Calculated properties

Crystal & Symmetry & Functional & Result \\
\hline
Rh2CrSb & I4/mmm & r2SCAN & volume of the conventional unit cell 122.0 Å³; number of atoms in the cell 8 \\
CoMn2TaO6 & Ibca & r2SCAN & volume of the unit cell 904.0 Å³; number of atoms in the cell 80 \\
orthorhombic ZnMg₇O₈ & No. 65 & rigid-ion Morse (force field) & volume of the unit cell 303.0 Å³; number of formula units Z 2 \\
tetragonal NiFeMn₂N & No. 123 & r2SCAN & volume of the unit cell 57.85 Å³; number of formula units Z 1; volume per atom 11.57 Å³ \\
tetragonal AgLaF₄ & No. 123 & r2SCAN & unit cell volume (6 atoms) 96.12 Å³ \\
CsAg & Pm-3m & PET-MAD-S 1.6 (machine-learned potential) & volume of the unit cell 85.79 Å³; number of formula units Z 1; volume per atom 42.89 Å³ \\
Hg3STe2 & Imm2 & PET-MAD-S 1.6 (machine-learned potential) & volume of the unit cell (Z = 2) 385.4 Å³ \\
orthorhombic LaBa₃ & No. 25 & LDA & volume of the conventional unit cell (Z = 1) 183.6 Å³ \\
γ-InSe & - & PET-OMat-S+D3(BJ) (machine-learned potential) & cell volume (hexagonal axes) 351.6 Å³; number of formula units Z 6 \\
tetragonal Ta₃As₂ & No. 139 & r2SCAN+rVV10 & volume of the conventional unit cell (10 atoms) 176.0 Å³ \\
Sr3Cr2TiO9 & C2 & r2SCAN+U & cell volume V 342.3 Å³; number of atoms in the cell 30; volume per atom 11.41 Å³ \\
tetragonal Pd₁₂NbZr₃ & No. 123 & r2SCAN & unit cell volume 253.6 Å³; number of formula units Z 1 \\